Calculated properties

With PET-OMAD-S (machine-learned potential), we obtain for Sr2CdSi (Amm2) a unit cell volume (Z = 2) of 243.6 Å³.
Calculations on Ca7MgTi8O24 (I-4m2) with HSE06 hybrid DFT yield a unit cell volume (80 atoms) of 879.2 Å³.
Calculations on Cu2MgSiSe3S (#31) with r2SCAN+rVV10 yield a unit cell volume (16 atoms) of 333.4 Å³ and a volume per atom of 20.84 Å³.
Calculations on H4PbNCl3 (#146) with SCAN+rVV10 yield a unit cell volume (hexagonal axes) of 513.5 Å³ and a number of atoms in the cell of 27.